Calculated properties

r2SCAN meta-GGA predicts that ScMg$_{2}$Zn$_{3}$ [P4/mmm, No. 123] has a formation energy of -0.20 eV/atom. r2SCAN meta-GGA gives Mg$_{2}$Pt$_{3}$In [Cmmm, No. 65] a states at the Fermi level per eV per atom of its element (Pt 5d) of 0.13, a states at the Fermi level per eV per atom of its element (In 5s) of 0.072 and a states at the Fermi level per eV per atom of its element (In 5p) of 0.30. r2SCAN meta-GGA gives TbZn$_{12}$ [I4/mmm, No. 139] (remark: metallic, and in good metals electrons carry most of the heat) a bulk over shear modulus of 1.55, a longitudinal sound speed of 4.71 km/s, a transverse sound speed of 2.77 km/s, a mean sound speed of 3.07 km/s, a Debye temperature of 370 K and a minimum lattice thermal conductivity of 0.93 W/(m K). vdW-DF3-opt2 gives the (10$\bar{1}$0) surface plane of Cu$_{5}$Al [P$\bar{6}$2m, No. 189] (7.6 Å film) a density of states within about 0.2 eV of the Fermi level of 0.336 states/eV per atom. TM predicts that Ti$_{3}$Ni$_{4}$Ge$_{2}$Sn$_{2}$ [Immm, No. 71] (remark: doubtful: it includes the strain energy of another functional's geometry) has a formation energy of -0.45 eV/atom. r2SCAN + spin-orbit coupling gives Tl2PO3 [Pbca] a valence spin splitting of 0.00 meV, a valence spin splitting coefficient α of 0.00 eV Å, a conduction spin splitting of 0.00 meV and a conduction spin splitting coefficient α of 0.00 eV Å. r2SCAN+U gives NiRuTeO$_{6}$ [P$\bar{3}$1c, No. 163] a field gradient Vzz (Ni) of -0.48 ×10²¹ V/m², a field gradient's asymmetry (Ni) of 0.00, a quadrupole coupling size (Ni) of 1.89 MHz, a highest NQR line (Ni) of 0.943 MHz, a field gradient Vzz (Ru) of 3.24 ×10²¹ V/m² and a field gradient's asymmetry (Ru) of 0.00. r2SCAN meta-GGA predicts that Li$_{3}$Ca$_{2}$IrO$_{6}$ [C2/m, No. 12] has a volume of 11.2 Å³/atom. r2SCAN meta-GGA gives BiIn$_{2}$IrO$_{8}$ [Cmmm, No. 65] a volume of 12.7 Å³/atom. r2SCAN+rVV10 gives ordered Cs$_{0.25}$Rb$_{0.75}$HgBr$_{3}$ [R32, No. 155] a mean Bader charge (Cs) of 0.88 e, a mean Bader charge (Rb) of 0.86 e, a mean Bader charge (Hg) of 0.69 e and a mean Bader charge (Br) of -0.52 e. r2SCAN+DMFT at 600 K with a fixed double counting, paramagnetic gives SrNi$_{2}$GeAs [I4mm, No. 107] a paramagnet's gap by DMFT of 0.0 eV, a mass enhancement by DMFT of 1.25, an electronic heat capacity coefficient γ by DMFT, per formula unit of 9.0 mJ/(mol K²), a largest instantaneous local moment along one axis by DMFT of 0.97 μB and a paramagnet's largest lasting local moment along one axis by DMFT of 0.07 μB. r2SCAN with HSE06 band edges predicts that Mg on Y's site in Y2Mo3O12 [P-421m] (in the growth that favours it most) has a formation energy with Fermi level in mid gap of 1.53 eV. r2SCAN+U gives groutite (manganese oxyhydroxide) a rms displacement along one axis at 0 K (Mn) of 0.039 Å, a rms displacement along one axis at 0 K (O) of 0.055 Å and a rms displacement along one axis at 0 K (H) of 0.121 Å. mTASK gives MgTiGa$_{2}$ [P4/mmm, No. 123] (+0.8% uniaxial strain along [001]) a density of states within about 0.2 eV of the Fermi level of 0.321 states/eV per atom and a mean Fermi velocity of 5.949 10⁵ m/s. r2SCAN meta-GGA predicts that ordered Mg$_{0.2}$Cd$_{0.8}$O [I$\bar{4}$, No. 82] has a rms displacement along one axis (O, 0 K) of 5.8 pm, a rms displacement along one axis (O, 300 K) of 10.5 pm, a rms displacement along one axis (Mg, 0 K) of 5.1 pm, a rms displacement along one axis (Mg, 300 K) of 9.4 pm, a rms displacement along one axis (Cd, 0 K) of 4.2 pm and a rms displacement along one axis (Cd, 300 K) of 11.0 pm. r2SCAN+rVV10 predicts that NaInCl4 [P2/c] has a magnetic moment of 0.00 μB/atom. r2SCAN meta-GGA gives Rb2VBr5 [I4mm] (-2.4% uniaxial strain along [001]) a mean transverse strain of 0.917 %. GGA-PBEsol gives PtCu$_{5}$ [P2/m, No. 10] a volume of 12.0 Å³/atom. r2SCAN meta-GGA predicts that niobium oxyphosphate [Pna2$_{1}$, No. 33] (at 300 K) has a median speed (heat carriers) of 2.4 km/s. r2SCAN meta-GGA gives BaRh$_{3}$Si$_{2}$ [P6/mmm, No. 191] an electrons per atom (filled shells, Ba 5p) of 5.9, a band centre from the Fermi level (filled shells, Ba 5p) of -13.11 eV, an electrons per atom (filled shells, Rh 4d) of 8.5, a band centre from the Fermi level (filled shells, Rh 4d) of -2.71 eV, an electrons per atom (filled shells, Si 3p) of 2.8 and a band centre from the Fermi level (filled shells, Si 3p) of -3.89 eV. r2SCAN meta-GGA predicts that Ag$_{3}$Mg$_{2}$PtO$_{6}$ [C2/m, No. 12] (at 600 K) has a median free path (heat carriers) of 46 nm, a median speed (heat carriers) of 2.9 km/s and a median lifetime (heat carriers) of 16 ps. r2SCAN with HSE06 band edges gives antisite Pb on the Na sublattice in sodium orthoplumbate [P$\bar{1}$, No. 2] (site 2i at 0.24 0.98 0.57, in the growth that favours it most) (remark: further charges may be stable) a formation energy with Fermi level at valence band top (charge +3) of -2.58 eV, a formation energy with Fermi level at valence band top (charge +2) of -1.83 eV, a formation energy with Fermi level at valence band top (charge +1) of -0.90 eV and a formation energy with Fermi level at valence band top (charge 0) of 1.81 eV. r2SCAN meta-GGA predicts that Sc$_{2}$AgZn$_{6}$ [P6/mmm, No. 191] has a states at the Fermi level per eV per atom of its element (Sc 3d) of 1.29, a states at the Fermi level per eV per atom of its element (Ag 4d) of 0.038 and a states at the Fermi level per eV per atom of its element (Zn 3d) of 0.013. optB86b-vdW gives CsRbPdH$_{4}$ [P$\bar{4}$n2, No. 118] a formation energy of -0.30 eV/atom. r2SCAN shifted to the HSE06 gap predicts that NpO3 [I4/mcm] has a refractive index at 589 nm (across c) of 2.05 and a refractive index at 589 nm (along c) of 2.31. GGA-PBEsol predicts that a Sn-for-Si substitution (9-fold site) in ScRuSi [P$\bar{6}$2m, No. 189] (1 in 9) has a density of states within about 0.4 eV of the Fermi level of 0.334 states/eV per atom. r2SCAN meta-GGA gives Ag$_{2}$HfGeO$_{5}$ [P2$_{1}$2$_{1}$2$_{1}$, No. 19] a magnetic moment of 0.00 μB/atom. r2SCAN meta-GGA gives CaSbO$_{2}$Br [P2$_{1}$/m, No. 11] an electron mass (along b) of 0.56 m_e, an electron mass (at 3° from [10−1]) of 0.88 m_e and an electron mass (at 5° from [101]) of 11 m_e. r2SCAN meta-GGA predicts that La$_{2}$Pt$_{3}$AgAl$_{4}$ [P$\bar{4}$m2, No. 115] has a bulk modulus of 115 GPa. r2SCAN+rVV10 predicts that a vertical MoSSe/Mo$_{0.5}$W$_{0.5}$S$_{2}$ heterostructure of monolayers has a binding energy of 17.75 meV/Å², a spacing of 3.488 Å and an interface dipole of -0.041 eV. r2SCAN meta-GGA gives CaMg$_{5}$Sn$_{2}$ [Immm, No. 71] a reflectance (450 nm) of 64 %, a reflectance (550 nm) of 61 %, a reflectance (633 nm) of 59 % and a reflectance (650 nm) of 60 %. r2SCAN+U predicts that LiFeW2O8 [C2/c] has a distance to the next valence band of its spin of 0.00 eV.